Mo3O5 in P-1, no. 2 was studied in r²SCAN+U, where its volumetric mass density equals 6.05 g/cm3 and its decomposition energy ΔEd (compound minus competing phases) equals 373 meV/atom.

Within r²SCAN, the complex formed by a tin substitutional and a platinum substitutional in diamond cubic silicon in Fd-3m, no. 227 is found to have a pairing energy (positive means attraction) for Pt(Si)^2+ + Sn(Si)^0 ⇌ (Pt(Si)–Sn(Si))^2+ of 0.18 eV, a pairing energy (positive means attraction) for Pt(Si)^1+ + Sn(Si)^0 ⇌ (Pt(Si)–Sn(Si))^1+ of 0.18 eV, a pairing energy (positive means attraction) for Pt(Si)^0 + Sn(Si)^0 ⇌ (Pt(Si)–Sn(Si))^0 of 0.20 eV and a pairing energy (positive means attraction) for Pt(Si)^1- + Sn(Si)^0 ⇌ (Pt(Si)–Sn(Si))^1- of 0.06 eV.

Zn4KAs3 in R-3m, no. 166 was studied in r²SCAN, where its Bader volume averaged over K sites equals 21.3 Å^3, its Bader volume averaged over Zn sites equals 15.9 Å^3 and its Bader volume averaged over As sites equals 29.9 Å^3.

In7S10 in R32, no. 155 was studied in HSE06, where its calculated Eg equals 2.65 eV.

Within r²SCAN, gallium on the germanium site (next to 6 Ni and 3 Pd) in NiPdGe in P31m, no. 157 (on 1 of 9 sublattice sites) is found to have an electronic density of states near the Fermi level (within about 0.4 eV) of 0.350 states/eV per atom.

Within HSE06, Al4AgK2RbO8 in P212121, no. 19 is found to have a calculated Eg of 4.39 eV.

NbScS4 in C2/m, no. 12 was studied in r²SCAN with spin–orbit coupling (remark: The undoped crystal's own electrons and holes change the coefficient by 10 μV/K or more up to 10²⁰ per cm³ at 300 K, up to 10²⁰ at 600 K and up to 10²⁰ at 900 K, and the second set's often at heavier doping and lower temperature too. Those values, of which some even have their sign reversed, hang on the gap, and on giving electrons and holes the same relaxation time. r2SCAN usually makes a gap too narrow. HSE06 gives these bands a gap of 0.32 eV), where its ni(300 K) equals 2e+19 cm^-3, its ni(600 K) equals 7.1e+19 cm^-3 and its ni(900 K) equals 1.5e+20 cm^-3.

Within HSE06, lanthanum platinum bismuthide in P63mc, no. 186 is found to have a calculated energy gap including spin-orbit interaction of 0.00 eV.

A tin vacancy in ilmenite zinc metastannate (growth conditions most conducive to defect formation) was studied in r²SCAN with HSE06 band edges (remark: further charges may be stable), where its formation energy ΔEf with the Fermi level at the center of the bandgap equals 6.17 eV.

YSrF5 in C2/c, no. 15 was studied in r²SCAN (remark: has imaginary modes), where its maximum imaginary frequency in the phonon spectrum (given as negative) equals -18 cm^-1, its phonon cutoff frequency equals 512 cm^-1 and its highest LO phonon frequency at Γ equals 512 cm^-1.

Ti2Se in C2/m, no. 12 was studied in r²SCAN, where its magnetic moment per atom equals 0.00 μB/atom.

Si on Al's site in CuPt-ordered GaAlAs2 in R3m was studied in r²SCAN with HSE06 band edges, where its E(1+/0) - E_VBM equals 1.70 eV and its E_CBM - E(1+/0) equals 0.01 eV.

Within PBEsol, GaLa5 in Cmmm, no. 65 (remark: doubtful: it relaxed to a cell whose proportions differ from the given one's by over 8%) is found to have a B0 of 28 GPa.

Holes in AlInTe2 in I4/mcm, no. 140 was studied in HSE06 with spin–orbit coupling, where its (S²σ/τ)_max at T = 300 K equals 6.8 ×10¹⁰ W/(m K² s), its (S²σ/τ)_max at T = 600 K equals 15 ×10¹⁰ W/(m K² s) and its (S²σ/τ)_max at T = 900 K equals 22 ×10¹⁰ W/(m K² s).

CsAgCu2Br4 in I222 was studied in r²SCAN+rVV10, where its zz component of the Cs electric-field-gradient tensor in its principal axis system equals 4.15 ×10²¹ V/m², its asymmetry parameter of the electric field gradient at Cs equals 0.17, its absolute value of eQV_zz/h at the cesium nucleus equals 0.344 MHz, its frequency of the uppermost Cs NQR line equals 0.074 MHz, its zz component of the Ag electric-field-gradient tensor in its principal axis system equals -1.78 ×10²¹ V/m² and its asymmetry parameter of the electric field gradient at Ag equals 0.36.

Within r²SCAN, GaFe5 in C2/m, no. 12 is found to have a gallium site moment of -0.12 μB.

GaIn2PSb2 in P3m1, no. 156 was studied in LDA, where its ΔEf equals -0.12 eV/atom.

Within r²SCAN+U, SnMn2F6 in C2/m, no. 12 is found to have an effective electron mass in the b direction of 0.64 m_e, an electron effective mass in a direction tilted 3 degrees from the a axis of 1.3 m_e and an effective mass of electrons at an angle of 3° to the normal of the ab plane of 10 m_e.

NaErCl4 in P2/c was studied in HSE06 (remark: 4f levels left out), where its calculated Eg equals 6.24 eV.

a TaN(110) contact to 1L PtTe2 was studied in r²SCAN+rVV10 with HSE06 band edges (remark: the sheet didn't stay whole; this method failed a lab check: a barrier's change between two contacts, against spectra), where its electron Schottky barrier equals 0.808 eV and its hole Schottky barrier equals -0.157 eV.

Au6Cu6Ca in Immm, no. 71 was studied in r²SCAN, where its interband contribution to ε2 at 3 eV equals 8.8 and its interband contribution to ε2 at 5 eV equals 4.4.

Within HSE06, Li4Nb3V3Sb2O16 in Cm is found to have a calculated Eg of 1.70 eV.

Within r²SCAN, a (10-10) slab of InZr3C2 MAX phase is found to have a specific surface energy of 1.87 J m-2.

Mn3Cr3P2 in C2, no. 5 was studied in r²SCAN, where its ΔEf equals -0.34 eV/atom.